1. CuNi$_5$Ti$_6$ (P$\bar{1}$, no. 2): r²SCAN V/N 13.5 A^3/atom
2. VHf$_2$Si$_2$Ge (Cmmm, no. 65): HSE06 V/N 16.3 A^3/atom